First-principles data

compound; symmetry; case; theory; remark; result; experiment
YMgAu2; Fm-3m; -; r2SCAN meta-GGA; -; bulk modulus B_0 93 GPa; -
ZrPd5Au2; #55; -; r2SCAN meta-GGA; -; "ε_1 at 633 nm -2.4; imaginary part of the dielectric constant at a wavelength of 633 nm 24"; -
La3SiN4F; #62; for T = 300 K; r2SCAN meta-GGA; -; "frequency ω at which the normalized cumulative κ_L reaches 50% 52 cm^-1; frequency ω at which the normalized cumulative κ_L reaches 90% 260 cm^-1"; -
NbNi6Zn; #123; -; r2SCAN meta-GGA; -; "n(Nb 4d) per atom summed over filled states 4.4; Nb 4d-band center vs. E_F (occupied states) -3.46 eV; n(Ni 3d) per atom summed over filled states 8.9; Ni 3d-band center vs. E_F (occupied states) -1.98 eV; n(Zn 3d) per atom summed over filled states 10; Zn 3d-band center vs. E_F (occupied states) -7.24 eV"; -
VRu3Si2; Cmcm; -; r2SCAN meta-GGA; -; enthalpy of formation -0.64 eV atom⁻¹; -
RhPdGe2; #26; -; r2SCAN meta-GGA; -; "plasma frequency ω_p 3.6 eV; Fermi-surface rms of the electron group velocity 0.47 ×10⁶ m/s; ħω_ln 13 meV; λ-weighted rms phonon frequency √⟨ω²⟩ 17 meV; product λ⟨ω²⟩ of electron-phonon coupling strength and mean-square phonon energy 140 meV²; phonon energy at 50% of the integrated e-ph coupling strength λ 14 meV"; -
ScPo (scandium polonide); #194; -; r2SCAN meta-GGA; -; magnetic moment 0.00 μ_B/atom; -
AsS (arsenic monosulfide); #12; -; HSE06 hybrid DFT; -; "theoretical min. direct gap 1.07 eV; theoretical E_g (with SOC) 0.90 eV"; AsS (realgar, P21/c): band gap = 2.5 eV
Mg4ZnCdO6; #5; uniaxial [010] strain of -1%; DFT (PBEsol); -; theoretical direct band gap 2.208 eV; -
In3Al2N4Sb; #160; -; PET-MAD-S 1.6 (machine-learned potential); -; lowest zone-center optical phonon frequency (negative if imaginary) 24.45 cm^-1; -
Ti2TaNbC3; #8; -; DFT (PBEsol); -; enthalpy of formation -0.81 eV atom⁻¹; -
Cs3Na3H4F2; #38; -; r2SCAN+D3(BJ)-ATM; -; "relative permittivity ε_r (electronic contribution, averaged over directions) 2.672; orientationally averaged refractive index in the long-wavelength limit 1.635"; -
Sr2CaNpN4; Fmm2; -; r2SCAN meta-GGA; -; "effective mass of electrons along the crystallographic a axis 2.6 mₑ; electron m* (∥ c) 2.9 mₑ"; -
TiF3 (titanium trifluoride); #15; -; r2SCAN+U+rVV10; -; enthalpy of formation -3.68 eV atom⁻¹; TiF3 (R-3c): formation enthalpy = -1412.1 kJ/mol (298 K)
Sc4Al3N7; #160; -; PET-OMat-S (machine-learned potential); -; lowest zone-center optical phonon frequency (negative if imaginary) 93.31 cm^-1; -
C9H19O4PSi; #4; -; r2SCAN+rVV10; -; "mean Bader charge on hydrogen atoms 0.07 e; mean Bader charge on silicon atoms 2.96 e; mean Bader charge on phosphorus atoms 3.53 e; mean Bader charge on oxygen atoms -1.36 e"; -
Ag2W2O7 (silver ditungstate); #2; for T = 300 K; r2SCAN meta-GGA; -; "phononic part of the thermal conductivity 1.2 W/mK; isotopically pure lattice thermal conductivity 1.2 W/mK; phonon thermal conductivity for a grain size of 100 nm 1.1 W/mK; thermal diffusivity of the lattice 0.50 mm²/s; isochoric volumetric heat capacity 2.35 MJ/(m³ K); C_v-weighted anharmonic phonon linewidth as % of frequency 4.7"; -
zinc-blende indium phosphide; -; defect pair of S at the P position and O at the P position (S(P)–O(P)); HSE06 hybrid DFT; the host may rearrange around O_P–S_P(0); "pairing energy (energy released on pairing) for n-type limit, E_F = E_c 0.52 eV; pairing energy (energy released on pairing) for neutral defects 0.52 eV"; -
Ag2CdSiTeS3; #8; -; r2SCAN with spin–orbit coupling; The undoped crystal's own electrons and holes change the coefficient by 10 μV/K or more up to 10¹⁸ per cm³ at 900 K, and the second set's often at heavier doping and lower temperature too. Those values hang on the gap, and on giving electrons and holes the same relaxation time. r2SCAN usually makes a gap too narrow. HSE06 gives these bands a gap of 1.49 eV; "relaxation-time-normalized electrical conductivity of the undoped crystal along its most conductive axis at 600 K 0.00064 ×10¹⁸ per Ω m s; relaxation-time-normalized electrical conductivity of the undoped crystal along its most conductive axis at 900 K 0.025 ×10¹⁸ per Ω m s; electrical conductivity divided by relaxation time (undoped, second-best conducting axis, 600 K) 0.00050 ×10¹⁸ per Ω m s; electrical conductivity divided by relaxation time (undoped, second-best conducting axis, 900 K) 0.020 ×10¹⁸ per Ω m s; undoped σ/τ along the least conducting axis at 600 K 0.00044 ×10¹⁸ per Ω m s; undoped σ/τ along the least conducting axis at 900 K 0.017 ×10¹⁸ per Ω m s"; -
Zr3Pt2NiSi3; Imm2; -; PET-OMat-S (machine-learned potential); without LO-TO splitting; highest optical phonon frequency at Γ 329 cm^-1; -
LaNi4Zn; #65; constrained to the LaPd4Zn lattice; HSE06 hybrid DFT; without LO-TO splitting; highest optical phonon frequency at Γ 177 cm^-1; -
crystalline ScZrN2 on amorphous HfO2 with 7 O/nm² between them; -; -; r2SCAN meta-GGA; "a learned potential made the glass; this method failed its lab check"; effective gate work function φ_m,eff 6.065 eV; -
MgScPt; #63; -1.5% (001) biaxial strain; HSE06 hybrid DFT; -; atomic volume 18.4 Å³ per atom; -
Y4SeO2; #166; -0.5% (11-20) biaxial strain; DFT (PBEsol); -; atomic volume 18.8 Å³ per atom; -